Compound & Space group & Theory & Result \\
\hline
La3PtIn & C2/m & r2SCAN & E_hull 70 meV atom⁻¹; cohesive energy 4.73 eV atom⁻¹; DOS at EF 0.82 per eV per atom; band-structure Sommerfeld coefficient γ_band 9.70 mJ/(mol K²); mass density 7.46 g/cm³; DFT+SOC formation energy -0.747 eV atom⁻¹ \\
Zr2TiZnN & P4/mmm, No. 123 & r2SCAN & E_hull 59 meV atom⁻¹; cohesive energy 5.42 eV atom⁻¹; DOS at EF 0.41 per eV per atom; band-structure Sommerfeld coefficient γ_band 4.80 mJ/(mol K²); mass density 6.34 g/cm³ \\
MgMn2GaO6 & P1, No. 1 & r²SCAN+U & E_hull 44 meV atom⁻¹; DOS at EF 0.018 per eV per atom; band-structure Sommerfeld coefficient γ_band 0.4 mJ/(mol K²); mass density 5.09 g/cm³ \\
Mg15Zn & P-6m2, No. 187 & r2SCAN & E_hull 19 meV atom⁻¹; cohesive energy 1.69 eV atom⁻¹; DOS at EF 0.34 per eV per atom; band-structure Sommerfeld coefficient γ_band 12.6 mJ/(mol K²); mass density 2.04 g/cm³ \\
Nb6WRh & I4/mmm & r2SCAN & E_hull 45 meV atom⁻¹; cohesive energy 6.63 eV atom⁻¹; DOS at EF 0.65 per eV per atom; band-structure Sommerfeld coefficient γ_band 12.16 mJ/(mol K²); mass density 10.21 g/cm³; DFT+SOC formation energy -0.130 eV atom⁻¹ \\
Pt3Ag & P4/mmm & r2SCAN & E_hull 51 meV atom⁻¹; cohesive energy 4.97 eV atom⁻¹; DOS at EF 1.00 per eV per atom; band-structure Sommerfeld coefficient γ_band 9.40 mJ/(mol K²); mass density 18.28 g/cm³; DFT+SOC formation energy 0.010 eV atom⁻¹ \\
Y4CSe & P2/m & r2SCAN & E_hull 87 meV atom⁻¹; cohesive energy 5.29 eV atom⁻¹; DOS at EF 0.49 per eV per atom; band-structure Sommerfeld coefficient γ_band 6.96 mJ/(mol K²); mass density 4.73 g/cm³ \\
NiPd6Au5 & Immm & r2SCAN & E_hull 34 meV atom⁻¹; cohesive energy 3.93 eV atom⁻¹; DOS at EF 0.50 per eV per atom; band-structure Sommerfeld coefficient γ_band 14.3 mJ/(mol K²); mass density 14.8 g/cm³; DFT+SOC formation energy -0.071 eV atom⁻¹ \\
Zr4Ru & I4/m, No. 87 & r2SCAN & E_hull 22 meV atom⁻¹; cohesive energy 6.08 eV atom⁻¹; DOS at EF 1.11 per eV per atom; band-structure Sommerfeld coefficient γ_band 13.10 mJ/(mol K²); mass density 7.47 g/cm³ \\
BaSr2In & Immm, No. 71 & r2SCAN & E_hull 74 meV atom⁻¹; cohesive energy 2.28 eV atom⁻¹; DOS at EF 1.01 per eV per atom; band-structure Sommerfeld coefficient γ_band 9.56 mJ/(mol K²); mass density 3.77 g/cm³ \\
SrAu2GaSn & P4/nmm, No. 129 & r2SCAN & E_hull 0.0 meV atom⁻¹; cohesive energy 3.56 eV atom⁻¹; DOS at EF 0.42 per eV per atom; band-structure Sommerfeld coefficient γ_band 4.90 mJ/(mol K²); mass density 9.59 g/cm³; DFT+SOC formation energy -0.626 eV atom⁻¹ \\
Sr2Pt7GaP3 & I-4m2, No. 119 & r2SCAN & E_hull 23 meV atom⁻¹; cohesive energy 5.22 eV atom⁻¹; DOS at EF 0.34 per eV per atom; band-structure Sommerfeld coefficient γ_band 10.3 mJ/(mol K²); mass density 12.48 g/cm³; DFT+SOC formation energy -0.855 eV atom⁻¹ \\